DFT-r2SCAN gives orthorhombic perovskite GaLaO$_{3}$ a constant-volume heat capacity (Cv, 50 K) of 16.0 J/(mol K), a constant-volume heat capacity (Cv, 100 K) of 44.5 J/(mol K), a constant-volume heat capacity (Cv, 200 K) of 82.5 J/(mol K), a constant-volume heat capacity (Cv, 298 K) of 101.0 J/(mol K), a constant-volume heat capacity (Cv, 600 K) of 117.5 J/(mol K) and a constant-volume heat capacity (Cv, 1000 K) of 122.0 J/(mol K).

DFT-r2SCAN predicts that hexagonal Al$_{3}$Ge$_{2}$NiY$_{3}$ (P-62m) has a constant-volume heat capacity (Cv, 50 K) of 47.7 J/(mol K), a constant-volume heat capacity (Cv, 100 K) of 131.4 J/(mol K), a constant-volume heat capacity (Cv, 200 K) of 192.6 J/(mol K), a constant-volume heat capacity (Cv, 298 K) of 209.7 J/(mol K), a constant-volume heat capacity (Cv, 600 K) of 220.5 J/(mol K) and a constant-volume heat capacity (Cv, 1000 K) of 223.2 J/(mol K).

DFT-r2SCAN gives SrIn3 (P63/mmc) a constant-volume heat capacity (Cv, 50 K) of 63.6 J/(mol K), a constant-volume heat capacity (Cv, 100 K) of 88.0 J/(mol K), a constant-volume heat capacity (Cv, 200 K) of 96.4 J/(mol K), a constant-volume heat capacity (Cv, 298 K) of 98.4 J/(mol K), a constant-volume heat capacity (Cv, 600 K) of 99.6 J/(mol K) and a constant-volume heat capacity (Cv, 1000 K) of 99.6 J/(mol K).

DFT-r2SCAN predicts that Sr3Sc(BO3)3 (R-3) has a constant-volume heat capacity (Cv, 50 K) of 45 J/(mol K), a constant-volume heat capacity (Cv, 100 K) of 126 J/(mol K), a constant-volume heat capacity (Cv, 200 K) of 219 J/(mol K), a constant-volume heat capacity (Cv, 298 K) of 270 J/(mol K), a constant-volume heat capacity (Cv, 600 K) of 346 J/(mol K) and a constant-volume heat capacity (Cv, 1000 K) of 376 J/(mol K).

r2SCAN+U+rVV10 gives monoclinic As$_{2}$BFeO$_{6}$ (C2/c) a constant-volume heat capacity (Cv, 50 K) of 30 J/(mol K), a constant-volume heat capacity (Cv, 100 K) of 70 J/(mol K), a constant-volume heat capacity (Cv, 200 K) of 132 J/(mol K), a constant-volume heat capacity (Cv, 298 K) of 172 J/(mol K), a constant-volume heat capacity (Cv, 600 K) of 222 J/(mol K) and a constant-volume heat capacity (Cv, 1000 K) of 239 J/(mol K).

DFT-r2SCAN gives defect chalcopyrite CdGa$_{2}$S$_{4}$ (I-4) a constant-volume heat capacity (Cv, 50 K) of 44.8 J/(mol K), a constant-volume heat capacity (Cv, 100 K) of 89.6 J/(mol K), a constant-volume heat capacity (Cv, 200 K) of 139.3 J/(mol K), a constant-volume heat capacity (Cv, 298 K) of 156.8 J/(mol K), a constant-volume heat capacity (Cv, 600 K) of 169.4 J/(mol K) and a constant-volume heat capacity (Cv, 1000 K) of 172.9 J/(mol K). As measured, CdGa2S4 (I-4) has a heat capacity of 162 J/(mol K) (300 K).

r2SCAN+rVV10 predicts that monoclinic C$_{6}$H$_{6}$Br$_{3}$N (P2$_{1}$/m) has a constant-volume heat capacity (Cv, 50 K) of 59 J/(mol K), a constant-volume heat capacity (Cv, 100 K) of 96 J/(mol K), a constant-volume heat capacity (Cv, 200 K) of 141 J/(mol K), a constant-volume heat capacity (Cv, 298 K) of 178 J/(mol K), a constant-volume heat capacity (Cv, 600 K) of 262 J/(mol K) and a constant-volume heat capacity (Cv, 1000 K) of 320 J/(mol K).

DFT-r2SCAN gives rhombohedral ClO$_{3}$Tl (R3m) a constant-volume heat capacity (Cv, 50 K) of 46.5 J/(mol K), a constant-volume heat capacity (Cv, 100 K) of 66.0 J/(mol K), a constant-volume heat capacity (Cv, 200 K) of 82.5 J/(mol K), a constant-volume heat capacity (Cv, 298 K) of 94.5 J/(mol K), a constant-volume heat capacity (Cv, 600 K) of 113.0 J/(mol K) and a constant-volume heat capacity (Cv, 1000 K) of 120.0 J/(mol K).

DFT-r2SCAN predicts that Ca2ZnAs2 (Cmc21) has a constant-volume heat capacity (Cv, 50 K) of 37.0 J/(mol K), a constant-volume heat capacity (Cv, 100 K) of 83.0 J/(mol K), a constant-volume heat capacity (Cv, 200 K) of 111.5 J/(mol K), a constant-volume heat capacity (Cv, 298 K) of 118.5 J/(mol K), a constant-volume heat capacity (Cv, 600 K) of 123.0 J/(mol K) and a constant-volume heat capacity (Cv, 1000 K) of 124.0 J/(mol K).

r2SCAN+rVV10 gives triclinic (C$_{8}$H$_{14}$N$_{2}$)Br$_{2}$ (P-1) a constant-volume heat capacity (Cv, 50 K) of 68 J/(mol K), a constant-volume heat capacity (Cv, 100 K) of 114 J/(mol K), a constant-volume heat capacity (Cv, 200 K) of 172 J/(mol K), a constant-volume heat capacity (Cv, 298 K) of 226 J/(mol K), a constant-volume heat capacity (Cv, 600 K) of 372 J/(mol K) and a constant-volume heat capacity (Cv, 1000 K) of 484 J/(mol K).

r2SCAN+rVV10 predicts that orthorhombic AlLa$_{3}$S$_{6}$ (Cmc2$_{1}$) has a constant-volume heat capacity (Cv, 50 K) of 61 J/(mol K), a constant-volume heat capacity (Cv, 100 K) of 138 J/(mol K), a constant-volume heat capacity (Cv, 200 K) of 205 J/(mol K), a constant-volume heat capacity (Cv, 298 K) of 227 J/(mol K), a constant-volume heat capacity (Cv, 600 K) of 243 J/(mol K) and a constant-volume heat capacity (Cv, 1000 K) of 247 J/(mol K).

DFT-r2SCAN gives MgBeSe2 (Cm) a constant-volume heat capacity (Cv, 50 K) of 21.6 J/(mol K), a constant-volume heat capacity (Cv, 100 K) of 46.8 J/(mol K), a constant-volume heat capacity (Cv, 200 K) of 75.2 J/(mol K), a constant-volume heat capacity (Cv, 298 K) of 86.4 J/(mol K), a constant-volume heat capacity (Cv, 600 K) of 96.0 J/(mol K) and a constant-volume heat capacity (Cv, 1000 K) of 98.4 J/(mol K).

DFT-r2SCAN predicts that MgSe2O5 (Pbcn) has a constant-volume heat capacity (Cv, 50 K) of 25.6 J/(mol K), a constant-volume heat capacity (Cv, 100 K) of 66.4 J/(mol K), a constant-volume heat capacity (Cv, 200 K) of 120.8 J/(mol K), a constant-volume heat capacity (Cv, 298 K) of 150.4 J/(mol K), a constant-volume heat capacity (Cv, 600 K) of 183.2 J/(mol K) and a constant-volume heat capacity (Cv, 1000 K) of 192.8 J/(mol K).

DFT-r2SCAN predicts that TlAgZnF6 (P-31c) has a constant-volume heat capacity (Cv, 50 K) of 63.0 J/(mol K), a constant-volume heat capacity (Cv, 100 K) of 118.8 J/(mol K), a constant-volume heat capacity (Cv, 200 K) of 178.2 J/(mol K), a constant-volume heat capacity (Cv, 298 K) of 200.7 J/(mol K), a constant-volume heat capacity (Cv, 600 K) of 217.8 J/(mol K) and a constant-volume heat capacity (Cv, 1000 K) of 222.3 J/(mol K).

r2SCAN+U predicts that orthorhombic O$_{9}$P$_{2}$V$_{2}$ (Pbcn) has a constant-volume heat capacity (Cv, 50 K) of 21 J/(mol K), a constant-volume heat capacity (Cv, 100 K) of 73 J/(mol K), a constant-volume heat capacity (Cv, 200 K) of 157 J/(mol K), a constant-volume heat capacity (Cv, 298 K) of 208 J/(mol K), a constant-volume heat capacity (Cv, 600 K) of 278 J/(mol K) and a constant-volume heat capacity (Cv, 1000 K) of 306 J/(mol K).

r2SCAN+U gives tetragonal FMnO (P4$_{1}$2$_{1}$2) a constant-volume heat capacity (Cv, 50 K) of 6.0 J/(mol K), a constant-volume heat capacity (Cv, 100 K) of 22.5 J/(mol K), a constant-volume heat capacity (Cv, 200 K) of 47.1 J/(mol K), a constant-volume heat capacity (Cv, 298 K) of 59.1 J/(mol K), a constant-volume heat capacity (Cv, 600 K) of 70.2 J/(mol K) and a constant-volume heat capacity (Cv, 1000 K) of 73.2 J/(mol K).

DFT-r2SCAN predicts that sulvanite Cu$_{3}$NbS$_{4}$ (P-43m) has a constant-volume heat capacity (Cv, 50 K) of 48.8 J/(mol K), a constant-volume heat capacity (Cv, 100 K) of 106.4 J/(mol K), a constant-volume heat capacity (Cv, 200 K) of 160.8 J/(mol K), a constant-volume heat capacity (Cv, 298 K) of 179.2 J/(mol K), a constant-volume heat capacity (Cv, 600 K) of 194.4 J/(mol K) and a constant-volume heat capacity (Cv, 1000 K) of 197.6 J/(mol K).

DFT-r2SCAN predicts that CaNbSbO6 (P-31c) has a constant-volume heat capacity (Cv, 50 K) of 25.2 J/(mol K), a constant-volume heat capacity (Cv, 100 K) of 66.6 J/(mol K), a constant-volume heat capacity (Cv, 200 K) of 130.5 J/(mol K), a constant-volume heat capacity (Cv, 298 K) of 168.3 J/(mol K), a constant-volume heat capacity (Cv, 600 K) of 207.0 J/(mol K) and a constant-volume heat capacity (Cv, 1000 K) of 217.8 J/(mol K).

r2SCAN+rVV10 gives triclinic GaInSe$_{2}$Te$_{2}$Zn (P1) a constant-volume heat capacity (Cv, 50 K) of 72.1 J/(mol K), a constant-volume heat capacity (Cv, 100 K) of 126.0 J/(mol K), a constant-volume heat capacity (Cv, 200 K) of 158.9 J/(mol K), a constant-volume heat capacity (Cv, 298 K) of 167.3 J/(mol K), a constant-volume heat capacity (Cv, 600 K) of 172.9 J/(mol K) and a constant-volume heat capacity (Cv, 1000 K) of 173.6 J/(mol K).

DFT-r2SCAN gives Rb4CuSi2O7 (P-1) a constant-volume heat capacity (Cv, 50 K) of 94 J/(mol K), a constant-volume heat capacity (Cv, 100 K) of 160 J/(mol K), a constant-volume heat capacity (Cv, 200 K) of 230 J/(mol K), a constant-volume heat capacity (Cv, 298 K) of 269 J/(mol K), a constant-volume heat capacity (Cv, 600 K) of 319 J/(mol K) and a constant-volume heat capacity (Cv, 1000 K) of 337 J/(mol K).

DFT-r2SCAN gives rhombohedral O$_{16}$Sr$_{2}$Zr$_{7}$ (R-3) a constant-volume heat capacity (Cv, 50 K) of 55 J/(mol K), a constant-volume heat capacity (Cv, 100 K) of 188 J/(mol K), a constant-volume heat capacity (Cv, 200 K) of 382 J/(mol K), a constant-volume heat capacity (Cv, 298 K) of 482 J/(mol K), a constant-volume heat capacity (Cv, 600 K) of 580 J/(mol K) and a constant-volume heat capacity (Cv, 1000 K) of 608 J/(mol K).

r2SCAN+rVV10 gives tetragonal Cl$_{4}$K$_{2}$Pt (P4/mmm) a constant-volume heat capacity (Cv, 50 K) of 65.8 J/(mol K), a constant-volume heat capacity (Cv, 100 K) of 117.6 J/(mol K), a constant-volume heat capacity (Cv, 200 K) of 154.0 J/(mol K), a constant-volume heat capacity (Cv, 298 K) of 164.5 J/(mol K), a constant-volume heat capacity (Cv, 600 K) of 172.2 J/(mol K) and a constant-volume heat capacity (Cv, 1000 K) of 173.6 J/(mol K). Measurements on it find a heat capacity of 180.2 J/(mol K) (298 K).

DFT-r2SCAN predicts that Y3BiRu4O14 (R-3m) has a constant-volume heat capacity (Cv, 50 K) of 62 J/(mol K), a constant-volume heat capacity (Cv, 100 K) of 172 J/(mol K), a constant-volume heat capacity (Cv, 200 K) of 341 J/(mol K), a constant-volume heat capacity (Cv, 298 K) of 429 J/(mol K), a constant-volume heat capacity (Cv, 600 K) of 513 J/(mol K) and a constant-volume heat capacity (Cv, 1000 K) of 535 J/(mol K).

DFT-r2SCAN predicts that L12 Fe$_{3}$Ga (Pm-3m) has a constant-volume heat capacity (Cv, 50 K) of 15.2 J/(mol K), a constant-volume heat capacity (Cv, 100 K) of 51.6 J/(mol K), a constant-volume heat capacity (Cv, 200 K) of 82.8 J/(mol K), a constant-volume heat capacity (Cv, 298 K) of 91.6 J/(mol K), a constant-volume heat capacity (Cv, 600 K) of 97.6 J/(mol K) and a constant-volume heat capacity (Cv, 1000 K) of 98.8 J/(mol K).

DFT-r2SCAN predicts that trigonal O$_{14}$Tl$_{3}$V$_{5}$ (P31m) has a constant-volume heat capacity (Cv, 50 K) of 134 J/(mol K), a constant-volume heat capacity (Cv, 100 K) of 222 J/(mol K), a constant-volume heat capacity (Cv, 200 K) of 348 J/(mol K), a constant-volume heat capacity (Cv, 298 K) of 416 J/(mol K), a constant-volume heat capacity (Cv, 600 K) of 502 J/(mol K) and a constant-volume heat capacity (Cv, 1000 K) of 530 J/(mol K).

r2SCAN+rVV10 gives SrGa2Te4 (Cccm) a constant-volume heat capacity (Cv, 50 K) of 85.4 J/(mol K), a constant-volume heat capacity (Cv, 100 K) of 135.8 J/(mol K), a constant-volume heat capacity (Cv, 200 K) of 162.4 J/(mol K), a constant-volume heat capacity (Cv, 298 K) of 168.7 J/(mol K), a constant-volume heat capacity (Cv, 600 K) of 172.9 J/(mol K) and a constant-volume heat capacity (Cv, 1000 K) of 174.3 J/(mol K).

DFT-r2SCAN predicts that orthorhombic BaGa$_{3}$LaO$_{7}$ (Cmm2) has a constant-volume heat capacity (Cv, 50 K) of 52 J/(mol K), a constant-volume heat capacity (Cv, 100 K) of 116 J/(mol K), a constant-volume heat capacity (Cv, 200 K) of 193 J/(mol K), a constant-volume heat capacity (Cv, 298 K) of 235 J/(mol K), a constant-volume heat capacity (Cv, 600 K) of 278 J/(mol K) and a constant-volume heat capacity (Cv, 1000 K) of 292 J/(mol K).

r2SCAN+rVV10 predicts that Rb3Se2S (P-62m) has a constant-volume heat capacity (Cv, 50 K) of 87.6 J/(mol K), a constant-volume heat capacity (Cv, 100 K) of 123.6 J/(mol K), a constant-volume heat capacity (Cv, 200 K) of 140.4 J/(mol K), a constant-volume heat capacity (Cv, 298 K) of 145.2 J/(mol K), a constant-volume heat capacity (Cv, 600 K) of 148.2 J/(mol K) and a constant-volume heat capacity (Cv, 1000 K) of 149.4 J/(mol K).

DFT-r2SCAN predicts that tetragonal Cu$_{2}$Ge$_{2}$Y (I4/mmm) has a constant-volume heat capacity (Cv, 50 K) of 38.0 J/(mol K), a constant-volume heat capacity (Cv, 100 K) of 82.5 J/(mol K), a constant-volume heat capacity (Cv, 200 K) of 111.0 J/(mol K), a constant-volume heat capacity (Cv, 298 K) of 118.0 J/(mol K), a constant-volume heat capacity (Cv, 600 K) of 123.0 J/(mol K) and a constant-volume heat capacity (Cv, 1000 K) of 124.0 J/(mol K).

DFT-r2SCAN predicts that trigonal CsO$_{8}$P$_{2}$Sb (P-3) has a constant-volume heat capacity (Cv, 50 K) of 43 J/(mol K), a constant-volume heat capacity (Cv, 100 K) of 90 J/(mol K), a constant-volume heat capacity (Cv, 200 K) of 157 J/(mol K), a constant-volume heat capacity (Cv, 298 K) of 199 J/(mol K), a constant-volume heat capacity (Cv, 600 K) of 259 J/(mol K) and a constant-volume heat capacity (Cv, 1000 K) of 283 J/(mol K).

r2SCAN+U+rVV10 predicts that Co2(TeO3)Cl2 (P21/m) has a constant-volume heat capacity (Cv, 50 K) of 38.4 J/(mol K), a constant-volume heat capacity (Cv, 100 K) of 91.2 J/(mol K), a constant-volume heat capacity (Cv, 200 K) of 144.0 J/(mol K), a constant-volume heat capacity (Cv, 298 K) of 167.2 J/(mol K), a constant-volume heat capacity (Cv, 600 K) of 189.6 J/(mol K) and a constant-volume heat capacity (Cv, 1000 K) of 196.0 J/(mol K).

r2SCAN+rVV10 gives Ba2Zr6BCl17 (I4/m) a constant-volume heat capacity (Cv, 50 K) of 179 J/(mol K), a constant-volume heat capacity (Cv, 100 K) of 377 J/(mol K), a constant-volume heat capacity (Cv, 200 K) of 541 J/(mol K), a constant-volume heat capacity (Cv, 298 K) of 593 J/(mol K), a constant-volume heat capacity (Cv, 600 K) of 632 J/(mol K) and a constant-volume heat capacity (Cv, 1000 K) of 642 J/(mol K).